Computed values

Q: What does HSE06 give for I-42d CdSnAs2(100)/F-43m ZnTe(100), lattice match 2 (remark: not checked against measurements)?
A: The band offset VBM(CdSnAs2) − VBM(ZnTe) is 0.51 eV and the band offset CBM(CdSnAs2) − CBM(ZnTe) is -1.34 eV.

Task: estimate the r2SCAN result for CaRhSb (Pnma).
Answer: plasma frequency 3.58 eV, root-mean-square Fermi velocity 4.36 ×10⁵ m/s, resistivity–mean free path product (ρλ) 18.2 ×10⁻¹⁶ Ω m², smallest intraband plasma frequency 2.84 eV, largest principal plasma frequency 4.24 eV and best-axis ρλ 13.4 ×10⁻¹⁶ Ω m²

Q: What does r2SCAN give for Y2Au3Al5 (Ibam, #72)?
A: The average Bader volume per Y atom is 16.6 Å³, the average Bader volume per Au atom is 34.1 Å³ and the average Bader volume per Al atom is 11.7 Å³.

Q: What does r2SCAN's bands fitted to HSE06's (with spin-orbit coupling) give for SrW2O6 (C2/m, #12)?
A: The Eg used (HSE06+SOC) is 2.55 eV.

Q: What does r2SCAN give for Sr2CaWO6 (P2_1/c, #14)?
A: The magnitude of the Ca quadrupole coupling constant is 0.590 MHz, the Ca NQR frequency ν_NQR (highest line) is 0.120 MHz, the tungsten electric field gradient (Vzz) is 2.85 ×10²¹ V/m² and the η of the EFG at W is 0.96.

Task: estimate the HSE06 + spin-orbit coupling result for electron carriers in Ag2ZnSiTe4 (I-4, #82).
Answer: peak τ-scaled power factor σS²/τ at 300 K under the constraint abs(S) ≥ 100 μV K⁻¹ 5.4 ×10¹⁰ W/(m K² s)

Q: What does PET-OMat-S (machine-learned potential) give for MgYPd4 (F-43m, #216)?
A: The lowest ω_opt(Γ) (< 0 if imaginary) is 18.94 cm⁻¹.

Task: estimate the PBE0 result for Lu_{Hf}-C_{O} in monoclinic HfO2 (P2_1/c, #14) (remark: the host may rearrange around C_O–Lu_Hf(+5); C_O–Lu_Hf(+5) may not be converged; the host may rearrange around C_O(+6); C_O(+6) may not be converged).
Answer: pairing energy ((C_{O}–Lu_{Hf}) (q = +5) from C_{O} (q = +6) + Lu_{Hf} (q = -1), positive means attraction) 1.52 eV

Task: estimate the r2SCAN result for PrRh3B2 (P6/mmm, #191).
Answer: rhodium electric field gradient (Vzz) 4.30 ×10²¹ V/m², η of the EFG at Rh 0.89, boron electric field gradient (Vzz) -0.27 ×10²¹ V/m², η of the EFG at B 0.00, magnitude of the B quadrupole coupling constant 0.268 MHz and B NQR frequency ν_NQR (highest line) 0.134 MHz

Task: estimate the HSE06 result for F_{i}-As_{Si} in alpha-quartz SiO2 (P3_221, #154) (remark: F_i can rearrange into a lower defect).
Answer: pairing energy ((As_{Si}–F_{i}) (q = +1) from As_{Si} (q = +1) + F_{i} (q = 0), positive means attraction) 0.02 eV and pairing energy ((As_{Si}–F_{i}) (q = 0) from As_{Si} (q = +1) + F_{i} (q = -1), positive means attraction) 1.85 eV

Task: estimate the r2SCAN result for AgCuPS4 (I-4, #82) (calculated at 300 K).
Answer: third- to second-order force ratio F3/F2 in percent at classical thermal displacements 21, four-phonon percentage of the total scattering rate of heat-carrying phonons 23 and percentage of κ_lat carried by phonon coherences 8

Q: What does LDA give for GaAl2BN4 (I-4, #82)?
A: The directional harmonic mean hole mass ⟨1/mh*⟩⁻¹ is 0.627 m₀.